{"formula": "CrMn2Pt", "sg": "Fm-3m, cubic", "xc": "LDA", "remark": "doubtful", "unit cell volume [Å³]": 197.9, "number of formula units Z": 4}
{"formula": "Mg6Ga2N", "sg": "Fm-3m", "xc": "PET-OMAD-S (machine-learned potential)", "unit cell volume (Z = 4) [Å³]": 633.6, "volume per atom [Å³]": 17.60}